First-principles data

ordered CdTe0.5Se0.25S0.25 (space group I-42m, No. 121) by r2SCAN+rVV10 → root-mean-square displacement of Cd along one axis at 298 K 0.151 angstrom, root-mean-square displacement of Te along one axis at 298 K 0.131 angstrom, root-mean-square displacement of Se along one axis at 298 K 0.130 angstrom, root-mean-square displacement of S along one axis at 298 K 0.128 angstrom
Au2O3 (space group Fdd2, No. 43) by r2SCAN → energy above the ground-state hull 0.0 meV/atom, atomization energy per atom 3.22 eV/atom, volumetric mass density 11.08 g/cm^3, formation energy with SOC -0.175 eV/atom [experiment: density 10.61 g/cm³, formation enthalpy -3 kcal/mol]
ZrMo2O8 (space group P-3m1, No. 164) by r2SCAN → stiffness matrix element C11 101 GPa, stiffness matrix element C12 50.6 GPa, stiffness matrix element C13 16.0 GPa, stiffness matrix element C33 16.1 GPa, stiffness matrix element C44 6.4 GPa, stiffness matrix element C14 5.4 GPa
PdO2 (space group Pnnm, No. 58), p-type conduction by r2SCAN with spin–orbit coupling (remark: The undoped crystal's own electrons and holes change the coefficient by 10 μV/K or more up to 10²⁰ per cm³ at 600 K and up to 10²¹ at 900 K, and the second set's often at heavier doping and lower temperature too. Those values, of which some even have their sign reversed, hang on the gap, and on giving electrons and holes the same relaxation time. r2SCAN usually makes a gap too narrow. HSE06 gives these bands a gap of 1.41 eV) → Seebeck coefficient α for a doping density of 1e+18/cm³ at 300 K 650 uV/K, Seebeck coefficient α for a doping density of 1e+19/cm³ at 300 K 456 uV/K, Seebeck coefficient α for a doping density of 1e+20/cm³ at 300 K 273 uV/K, Seebeck coefficient α for a doping density of 1e+21/cm³ at 300 K 155 uV/K
Mg3Pt12Sb (space group P4/mmm, No. 123) by r2SCAN → imaginary part of the interband dielectric function at 0.5 eV 57, imaginary part of the interband dielectric function at 0.75 eV 34, imaginary part of the interband dielectric function at 1 eV 34, imaginary part of the interband dielectric function at 1.25 eV 34, imaginary part of the interband dielectric function at 1.5 eV 41, imaginary part of the interband dielectric function at 2 eV 31
NiHfAs2 (space group Pnma, No. 62), (0 0 1) slab, film 13.0 angstroms in thickness by LDA → work function 5.0 eV
PbSnTe2 (space group R3m, No. 160), Bi replacing Pb (Bi_Pb), growth conditions giving the lowest defect formation energy by r2SCAN+rVV10 with HSE06 band edges (remark: further charges may be stable) → defect formation energy E^f for a mid-gap Fermi level 0.09 eV
Mg2SiO4 (space group Cmc2_1, No. 36), Li replacing Mg (Li_Mg), Wyckoff position 4a at (0, 0.36, 0.17), chemical potentials most favourable to the defect by r2SCAN with HSE06 band edges (remark: further charges may be stable) → defect formation energy E^f for a mid-gap Fermi level -0.86 eV
Pd2AuIn3 (space group P-3m1, No. 164) by r2SCAN → ΔH_f -0.4 eV/atom
La2Rh2Pd4B (space group P4/mmm, No. 123) by r2SCAN → elastic shear modulus 51.9 GPa, E-modulus 139 GPa, ν 0.34, volumetric mass density 10 g/cm^3, incompressibility K 140 GPa, Ranganathan–Ostoja-Starzewski anisotropy index 0.07
MgTaCo2 (space group P4/mmm) by HSE06 → calculated band gap 0.0 eV
Y2NiRh3 (space group R-3m, No. 166) by r2SCAN → real part of the dielectric function at 633 nm -5.2, optical dielectric constant (imaginary part, 633 nm) 21
MoAu3Zn2 (space group P4/mmm, No. 123), constrained to the MoRh3Zn2 lattice by HSE06 → calculated band gap 0.0 eV
Rb2SiS3 (space group C2/m, No. 12), evaluated at temperature T = 300 K by r2SCAN+rVV10 → 50% thermal conductivity accumulation frequency 35 cm-1, 90% thermal conductivity accumulation frequency 101 cm-1
Rb2NaInI4 (space group P2/m, No. 10) by r2SCAN+rVV10 → hole effective mass m_h* at 8° from the (001) normal 0.95 m_e, hole effective mass along the b axis 3.0 m_e, hole effective mass at 8 degrees from the crystallographic a direction 5.0 m_e
TiSi2(111) [Fddd] deposited on cubic La2O3(110) by r2SCAN+rVV10 with HSE06 band edges (remark: this method failed a lab check: a barrier's change between two metals on one substrate) → n-SBH 1.97 eV, p-SBH 2.94 eV